Simulation summary

[DFT-HSE06] K2Cu3CdF12 (potassium copper cadmium fluoride) (space group R-3m, No. 166): calculated bandgap E_g for a single spin orientation = 2.23 eV
[DFT-HSE06] Ba2MnIr3O12 (space group R-3m): calculated bandgap E_g for a single spin orientation = 0.51 eV
[DFT-HSE06] LaMo6Se8 (space group R-3): calculated bandgap E_g for a single spin orientation = 1.47 eV
[DFT-HSE06] K5V3Br12 (potassium vanadium bromide) (space group P-62m, No. 189): calculated bandgap E_g for a single spin orientation = 5.28 eV
[DFT-HSE06] europium manganite (space group Pnma, No. 62): calculated bandgap E_g for a single spin orientation = 5.19 eV
[DFT-HSE06] K2NiPt3O6 (potassium nickel platinum oxide) (space group R-3m, No. 166): calculated bandgap E_g for a single spin orientation = 3.74 eV
[DFT-HSE06] Ca7CrMn7O21Sr (space group P1, No. 1): calculated bandgap E_g for a single spin orientation = 3.03 eV
[DFT-HSE06] Mn2O12P3Sn (space group R-3c, No. 167): calculated bandgap E_g for a single spin orientation = 4.46 eV
[DFT-HSE06] Sr3Fe2GaO9 (space group P-3m1): calculated bandgap E_g for a single spin orientation = 2.36 eV